DFT-PBE gives Rb2Zr2O5 [#123] a unit-cell volume of 154.1 Å³ and a number of atoms in the cell of 9.

BLYP gives InScMo2O8 [#164] a unit-cell volume of 235.0 Å³, a number of atoms in the cell of 12 and a volume per atom of 19.58 Å³.

r2SCAN+rVV10 gives CuZn(OH)3Cl [#11] a unit-cell volume of 195.7 Å³ and a number of formula units Z of 2.

PET-MAD-S 1.6 (machine-learned potential) predicts that ScPS2 [#8] has a unit-cell volume of 380.1 Å³ and a number of atoms in the cell of 16.

SevenNet-l3i5+D3(BJ) (machine-learned potential) predicts that InS [#160] has a unit-cell volume (hexagonal axes) of 320.6 Å³ and a number of atoms in the cell of 12.

DFT-PBEsol gives NbV2C [#63] a unit-cell volume (16 atoms) of 185.5 Å³.

HSE06+D3 predicts that CaCd2ZnTe4 [#82] has a unit-cell volume of 543.7 Å³ and a number of formula units Z of 2.

DFT-PBEsol gives MnFeIn4O8 [#216] (remark: not the ground state) a unit-cell volume (56 atoms) of 726.1 Å³ and a volume per atom of 12.97 Å³.

DFT-PBEsol predicts that PbSi2C2Sn [#44] has a unit-cell volume of 203.6 Å³ and a number of formula units Z of 2.

DFT (r2SCAN) predicts that HfZr4N6 [#12] has a unit-cell volume of 281.4 Å³, a number of formula units Z of 2 and a volume per atom of 12.79 Å³.

DFT (r2SCAN) gives Li2AgF4 [Aea2] a unit-cell volume (Z = 4) of 355.9 Å³.

r2SCAN+D4 gives Bi2O2S [#139] a unit-cell volume of 174.8 Å³ and a number of formula units Z of 2.